- Cu2HgSnSe2S2 (C2), S 2p core level, reference: 2H-TaS2, in space group 194: r2SCAN E$_{B}$ referred to the Fermi level 161.92 eV, BE shift 1.11 eV, initial-state contribution to the core-level shift 1.15 eV, final-state part of the XPS binding energy shift -0.04 eV
- Zr$_{6}$Pt$_{7}$Ga$_{16}$ (Fm$\bar{3}$m, no. 225), Ga 2p core level, reference: gallium, in space group 64: r2SCAN E$_{B}$ referred to the Fermi level 1116.74 eV, BE shift 0.34 eV, initial-state contribution to the core-level shift 0.26 eV, final-state part of the XPS binding energy shift 0.08 eV
- LaY$_{3}$In$_{4}$ (Pmma, no. 51), In 3d core level, reference: indium, in space group 139: r2SCAN E$_{B}$ referred to the Fermi level 443.50 eV, BE shift -0.40 eV, initial-state contribution to the core-level shift -0.32 eV, final-state part of the XPS binding energy shift -0.08 eV
- Ta$_{3}$SiN$_{4}$ (Pm$\bar{3}$m, no. 221), Ta 4f core level, reference: tantalum, in space group 229: r2SCAN E$_{B}$ referred to the Fermi level 23.95 eV, BE shift 2.35 eV, initial-state contribution to the core-level shift 2.50 eV, final-state part of the XPS binding energy shift -0.15 eV
- YPd (Cmcm, no. 63), Y 3d5/2 core level: HSE06 E$_{B}$ referred to the Fermi level 155.29 eV
- ε1-Cu$_{3}$Ge, Ge 3d core level, reference: germanium, in space group 227: r2SCAN E$_{B}$ referred to the Fermi level 29.13 eV, BE shift -0.23 eV, initial-state contribution to the core-level shift 0.23 eV, final-state part of the XPS binding energy shift -0.46 eV
- Ta$_{5}$As$_{4}$ (I4/m, no. 87), Ta 4f core level, reference: tantalum, in space group 229: r2SCAN E$_{B}$ referred to the Fermi level 22.58 eV, BE shift 0.98 eV, initial-state contribution to the core-level shift 0.87 eV, final-state part of the XPS binding energy shift 0.11 eV
- Co$_{2}$Al$_{5}$ (P6$_{3}$/mmc, no. 194), Co 2p3/2 core level: HSE06 E$_{B}$ referred to the Fermi level 776.18 eV
- CoSn$_{3}$ (Cmce, no. 64), Co 2p core level, reference: CoTe2, in space group 164: r2SCAN E$_{B}$ referred to the Fermi level 777.92 eV, BE shift -0.14 eV, initial-state contribution to the core-level shift 0.15 eV, final-state part of the XPS binding energy shift -0.29 eV
- BaGaSn (P6$_{3}$/mmc, no. 194), Ba 3d core level, reference: barium, in space group 229: r2SCAN E$_{B}$ referred to the Fermi level 779.94 eV, BE shift -0.56 eV, initial-state contribution to the core-level shift -0.93 eV, final-state part of the XPS binding energy shift 0.37 eV
- MnFe2PtN (P4/mmm), Fe 2p core level, reference: LaFePO, in space group 129: r2SCAN E$_{B}$ referred to the Fermi level 707.24 eV, BE shift 0.44 eV, initial-state contribution to the core-level shift 0.96 eV, final-state part of the XPS binding energy shift -0.52 eV
- Pt3Ge (I4/mcm), Ge 3d core level, reference: germanium, in space group 227: r2SCAN E$_{B}$ referred to the Fermi level 29.87 eV, BE shift 0.51 eV, initial-state contribution to the core-level shift 0.75 eV, final-state part of the XPS binding energy shift -0.23 eV
- HfPtSi (Pnma, no. 62), Si 2p core level, reference: silicon, in space group 227: r2SCAN E$_{B}$ referred to the Fermi level 99.29 eV, BE shift 0.50 eV, initial-state contribution to the core-level shift 0.55 eV, final-state part of the XPS binding energy shift -0.05 eV
- PdAl (P2$_{1}$3, no. 198), Al 2p3/2 core level: HSE06 E$_{B}$ referred to the Fermi level 72.69 eV
- Ti2GeSi3 (Pmmn), Ti 2p core level, reference: titanium, in space group 194: r2SCAN E$_{B}$ referred to the Fermi level 454.04 eV, BE shift 0.24 eV, initial-state contribution to the core-level shift 0.14 eV, final-state part of the XPS binding energy shift 0.10 eV
- MoPt2-type VPt$_{2}$, Pt 4f core level, reference: platinum, in space group 225: r2SCAN E$_{B}$ referred to the Fermi level 71.67 eV, BE shift 0.60 eV, initial-state contribution to the core-level shift 0.17 eV, final-state part of the XPS binding energy shift 0.43 eV